Simulation summary

Calculations on a HfNb2Zr3C3N3(10-10) slab [P31m] (4.8 Å thin film) with PET-OMAD-S (machine-learned potential) yield a surface energy γ of 2.94 J/m2. Calculations on a BaPdP(100) slab [P21/c] with DFT (r2SCAN) yield a surface energy γ of 0.59 J/m2. Calculations on a LaPd2Ge(100) slab [Pnma] with r²SCAN+rVV10 yield a surface energy γ of 1.37 J/m2. With DFT (r2SCAN), we obtain for a La3Sb(111) slab [Pm-3m] a surface energy γ of 0.76 J/m2.